[GGA-PBEsol] Ir3Pd2Hg3Te6 (space group #63): unit cell volume = 1315 Å³, number of formula units Z = 4
[PET-OMat-S (machine-learned potential)] NaPbI3 (space group Pm-3m): unit cell volume (Z = 1) = 254.3 Å³, volume per atom = 50.86 Å³
[r2SCAN+rVV10] PbLi2GeS4 (space group #121): unit cell volume = 329.9 Å³, number of atoms in the cell = 16
[GGA-PBE] Nb4TaHfN6 (space group #156): unit cell volume (Z = 1) = 131.1 Å³, volume per atom = 10.93 Å³
[rVV10] TiSn2Te6 (space group #148) (remark: doubtful: it relaxed to a cell whose proportions differ from the given one's by over 8%): unit cell volume (hexagonal axes) = 856.8 Å³, number of formula units Z = 3
[r²SCAN] L10 CdPt: unit cell volume (Z = 1) = 34.02 Å³, volume per atom = 17.01 Å³
[r²SCAN] Zr3Ti3Si2P (space group P-62m): unit cell volume = 154.5 Å³, number of atoms in the cell = 9
[GGA-PBE] SnNa2Cs6 (space group #225): unit cell volume (Z = 4) = 3080 Å³, volume per atom = 85.56 Å³
[r²SCAN] Os2FeMn (space group #40): unit cell volume = 211.0 Å³, number of atoms in the cell = 16
[HSE] Sr2OS (space group #166): unit cell volume (hexagonal axes, 12 atoms) = 263.5 Å³
[r²SCAN] InTi3N2 (space group #194): unit cell volume = 152.0 Å³, number of formula units Z = 2
[TPSSh] Li3SbS4 (space group I-42m): unit cell volume (Z = 2) = 347.8 Å³, volume per atom = 21.74 Å³
[HSE] ZrSrP2O8 (space group #12): unit cell volume (24 atoms) = 339.6 Å³
[r2SCANh] MnHg7Cu8Ag8Ge8S32 (space group #82): unit cell volume = 2723 Å³, number of formula units Z = 2
[r2SCAN+rVV10] W2TiCoS6 (space group #156): unit cell volume (80 atoms) = 1323 Å³
[r2SCAN+U] V3Li5O8 (space group #1): unit cell volume = 273.3 Å³, number of atoms in the cell = 32, volume per atom = 8.540 Å³
[r²SCAN] Pb4BaK2 (space group #15): unit cell volume = 1069 Å³, number of atoms in the cell = 28
[r2SCAN+U] Mn2ScOsO6 (space group R3): unit cell volume (hexagonal axes) = 340.8 Å³, number of atoms in the cell = 30
[r²SCAN] Au2Ti (space group #139): unit cell volume = 101.2 Å³, number of atoms in the cell = 6
[PET-OMat-S (machine-learned potential)] Cu4Pt3 (space group #139): unit cell volume = 188.7 Å³, number of formula units Z = 2
[rigid-ion Morse (force field)] CaMgO2 (space group #166): unit cell volume (hexagonal axes) = 138.5 Å³, number of atoms in the cell = 12, volume per atom = 11.54 Å³
[r²SCAN] Cu7La6Sb8 (space group #146): unit cell volume (hexagonal axes, 63 atoms) = 1491 Å³
[PBE+D3(BJ)] SbVP2Cl2 (space group P-6m2): unit cell volume (Z = 1) = 130.4 Å³
[r²SCAN] Mo3VMgN6 (space group #188): unit cell volume (Z = 2) = 221.1 Å³
[r2SCAN+D3(BJ)-ATM] Na5LiC6 (space group Imm2): unit cell volume = 393.3 Å³, number of atoms in the cell = 24, volume per atom = 16.39 Å³
[PET-MAD-S 1.6 (machine-learned potential)] Na4SbNbAs4 (space group I222): unit cell volume (Z = 2) = 558.9 Å³, volume per atom = 27.94 Å³
[r²SCAN] rock-salt ZrS (space group Fm-3m): unit cell volume (Z = 4) = 142.7 Å³, volume per atom = 17.83 Å³
[HSE] SnCuIr2 (space group #225): unit cell volume = 236.4 Å³, number of formula units Z = 4
[GGA-PBEsol] SnGeSi8 (space group P1): unit cell volume (10 atoms) = 214.6 Å³
[DFT-LDA] ZrAg3NaSe4 (space group #215): unit cell volume (Z = 1) = 232.8 Å³, volume per atom = 25.87 Å³
[r2SCAN+U] Mn2PbO6 (space group #162): unit cell volume = 96.48 Å³, number of formula units Z = 1
[PET-OMAD-S (machine-learned potential)] ZrRbCsCl6 (space group #216): unit cell volume (36 atoms) = 1072 Å³, volume per atom = 29.79 Å³